- monoclinic Zr₄S₇Se [Cm]: PET-OMat-S+D3(BJ) (machine-learned potential) unit cell volume 533.0 Å³, number of atoms in the cell 24, volume per atom 22.21 Å³
- tetragonal lanthanum palladium nickel germanide LaPdNiGe₂ [P4/nmm]: SevenNet-l3i5 (machine-learned potential) unit cell volume 184.7 Å³, number of atoms in the cell 10, volume per atom 18.47 Å³
- monoclinic lead thorium oxide PbThO₄ [P2/c]: HSE06+D3 unit-cell volume 166.1 Å³, number of formula units Z 2
- hexagonal Lu-Y-Mn-Al compound LuYMnAl₃ [P6₃mc]: r2SCAN cell volume V 234.2 Å³, number of atoms in the cell 12, volume per atom 19.52 Å³
- V4Cr3 [Cm]: r2SCAN conventional cell volume 172.6 Å³, number of atoms in the cell 14
- rhombohedral Ag-Cu-Sn compound Ag₃Cu₃Sn₂ [R3m]: PW91 unit cell volume (hexagonal axes) 420.1 Å³, number of formula units Z 3
- cubic cesium strontium mercury chloride Cs₂SrHgCl₆ [Fm-3m]: PBEsol volume of the conventional unit cell 1290 Å³, number of formula units Z 4
- orthorhombic titanium vanadium silicide TiVSi₄ [Amm2]: PBEsol cell volume V 159.5 Å³, number of atoms in the cell 12, volume per atom 13.29 Å³
- trigonal titanium niobium carbide Ti₂Nb₄C₃ [P-3m1]: r2SCAN volume of the unit cell 125.6 Å³, number of formula units Z 1
- Sc4BS3 [Cmmm]: r2SCAN unit-cell volume 274.9 Å³, number of formula units Z 2
- monoclinic C₃BrN [P2₁/m]: rVV10 (remark: doubtful: it relaxed to a cell whose proportions differ from the given one's by over 8%) volume of the conventional unit cell (10 atoms) 181.2 Å³, volume per atom 18.12 Å³
- layered perovskite strontium orthotitanate: WC cell volume 188.8 Å³, number of atoms in the cell 14
- hexagonal silver boride Ag₂B [P6₃/mmc]: HSE06 unit cell volume 85.65 Å³, number of formula units Z 2, volume per atom 14.27 Å³
- tetragonal Nb-W-Mo compound NbWMo₂ [P4/mmm]: LDA volume of the conventional unit cell 62.25 Å³, number of formula units Z 1
- AlNi2Cu5 [C2/m]: PBEsol unit-cell volume 181.2 Å³, number of atoms in the cell 16
- trigonal Sc-Pd-Cu compound Sc₃Pd₂Cu [P-3m1]: r²SCAN+rVV10 cell volume (Z = 2) 208.8 Å³, volume per atom 17.40 Å³
- tetragonal PbSnSeTe [P4mm]: PET-OMat-S (machine-learned potential) cell volume V 256.3 Å³, number of formula units Z 2
- Hf3TiO8 [C2/m]: r2SCAN conventional cell volume (24 atoms) 288.1 Å³, volume per atom 12.01 Å³
- Cs3CoCl5 [I4/mcm]: r²SCAN+U+rVV10 volume of the conventional unit cell (36 atoms) 1193 Å³, volume per atom 33.13 Å³
- tetragonal Mn-Fe-Ir compound Mn₄FeIr₅ [P4/m]: r2SCAN volume of the conventional unit cell (Z = 1) 135.1 Å³
- Hf3Co2RuB3 [Amm2]: LDA cell volume 209.1 Å³, number of atoms in the cell 18, volume per atom 11.62 Å³
- cubic indium niobium fluoride InNbF₆ [Fm-3m]: PBEsol cell volume V 796.6 Å³, number of formula units Z 4
- Lu2CdS4 [Fd-3m]: PBEsol+D3(BJ) conventional cell volume (56 atoms) 1286 Å³
- tetragonal In₂SiO [I-42d]: HSE06 unit cell volume 339.1 Å³, number of atoms in the cell 16